Computed values

crystal	symmetry	case	functional	Sommerfeld coefficient γ [mJ/(mol K²)]
tetragonal Nb2RuNi	#123	-	PBEsol+DMFT	10.372
orthorhombic WRu3O8	#71	-	PBEsol+DMFT	22.93
monoclinic V2Sn3Te10	#12	-	PBEsol+DMFT	34.19
tetragonal NiPtAl2	#123	-1.6% axial strain in the [001] direction	PBEsol+DMFT	4.128
VSn2PtS8	P2/m	-	PBEsol+DMFT	26.50
orthorhombic SrRh2B2 (010)	#70	4.7 Å thick film	PBEsol+DMFT	6.575
hexagonal MoSiB4	#191	-	PBEsol+DMFT	7.164
rhombohedral RuRh2Co (11-20)	#166	4.0 Å thick film	PBEsol+DMFT	43.92